Computed values

With r2SCAN, we obtain for orthorhombic ordered CaIn0.5Al0.5 (Amm2, #38) a quadrupole coupling size (Al) of 7.80 MHz and a highest NQR line (Al) of 2.32 MHz.